NaFeS2 (I-42d); hybrid DFT (HSE06); theoretical Eg 2.48 eV
bilayer of HfTe2; r2SCAN+rVV10 (remark: this method failed a lab check: work of separation); work of adhesion 0.309 J/m2
LiZn(111) (Fd-3m) deposited on ZrO2(100) (Pca21); r2SCAN+rVV10 (remark: this method failed a lab check: work of separation); interfacial work of separation 1.03 J/m2
Sr2Y2O5 (Pbam); DFT (r2SCAN); density ρ 4.79 g/cm³; E_hull (compound itself excluded from the hull) 115 meV per atom; cohesive energy Ec 6.26 eV atom⁻¹
tetragonal RbMgH2Cl (P4/mmm); DFT (r2SCAN); average electronic part of the relative permittivity 3.139; polarization-averaged long-wavelength refractive index 1.772; linear birefringence (e-ray index minus o-ray index) -0.039
monoclinic Zr3Co2Ga4 (C2/m); DFT (r2SCAN); ΔEf -0.54 eV atom⁻¹
triclinic Ca2P2O7·2H2O (P-1); r2SCAN+SOC; energy separation of the spin-split valence bands 0.00 meV; linear-in-k valence-band spin-splitting parameter 0.00 eV Å; SOC-induced conduction-band spin splitting 0.00 meV; spin-splitting parameter α of the conduction band 0.00 eV Å
tetragonal CaNiPtSi2 (I-4m2); DFT (r2SCAN); abs(CQ) for Ni 1.90 MHz; highest pure quadrupole resonance frequency of nickel 0.949 MHz; electric field gradient Vzz at Si 0.97 ×10²¹ V/m²
1T-Sc2CCl2; hybrid DFT (HSE06); theoretical direct band gap 2.01 eV
Ba2Ca2BiSbS (I4mm); HSE06+SOC; Seebeck coefficient at zero doping and 300 K with 1/τ(E) ∝ DOS(E) -395 μV/K; Seebeck coefficient at zero doping and 600 K with 1/τ(E) ∝ DOS(E) -232 μV/K; Seebeck coefficient at zero doping and 900 K with 1/τ(E) ∝ DOS(E) -166 μV/K
monoclinic RaCl4 (C2/m); r2SCAN+rVV10; theoretical Eg 2.89 eV
orthorhombic CsCu3Sc2S5 (Cmcm); DFT (r2SCAN); energy above the convex hull 3 meV per atom; cohesive energy Ec 4.55 eV atom⁻¹; density ρ 4.49 g/cm³
monoclinic Li2GeAt4 (C2/m); hybrid DFT (HSE06); theoretical Eg 2.03 eV
monoclinic InSbSe (Cm), 600 K; r2SCAN+rVV10; median speed of the phonons responsible for heat conduction along the easiest heat-flow direction 1.3 km s⁻¹; median relaxation time of heat-carrying phonons along the highest-κ direction 9.6 ps
Nb3S4 (P63/m); rSCAN; density of states within about 0.4 eV of the Fermi energy 0.420 states/eV per atom
MnAl3 (P42/mnm); DFT (r2SCAN); ΔEf -0.13 eV atom⁻¹ [experimental value: MnAl3 (phase not stated): formation enthalpy -15.3 kcal/mol, or -0.166 eV/atom (298 K)]
rhombohedral Ca2TaWO6 (R3); r2SCAN+U; mean onsite force constant of the calcium atoms 110 N/m; mean onsite force constant of the tantalum atoms 508 N/m; mean onsite force constant of the tungsten atoms 403 N/m; mean onsite force constant of the oxygen atoms 204 N/m
Pb2HfZr5O14 (Pm); DFT (r2SCAN); harmonic mean of the directional hole effective masses 2.260 m_0; ΔE_mix vs. P21/m PbZr3O7 and P21/m PbHf3O7 0.835 meV per atom
tetragonal Zn2GeTe4 (I-42m); r2SCAN+rVV10; mean onsite force constant of the zinc atoms 87 N/m; mean onsite force constant of the germanium atoms 162 N/m; mean onsite force constant of the tellurium atoms 110 N/m
rhombohedral NiPd2Au (R-3m); DFT (r2SCAN); density of states at the Fermi energy including spin-orbit interaction 0.54 per eV per atom
rhombohedral YMgAgPo3 (R3m); hybrid DFT (HSE06); theoretical direct band gap 1.46 eV
tetragonal In2PBi (I-42d); DFT (r2SCAN); volume 31.4 Å^3/atom
trigonal RbYVCl6 (P-31c); r2SCAN+U+rVV10; spacing between the uppermost valence band and the next one of like spin 0.00 eV; separation of the valence-band edges of the two spin channels 2.44 eV
orthorhombic Cs2Na2ZrTe4 (C222); r2SCAN+rVV10; energy above the convex hull 32 meV per atom; cohesive energy Ec 3.39 eV atom⁻¹; density ρ 3.95 g/cm³; DFT+SOC formation energy -1.178 eV atom⁻¹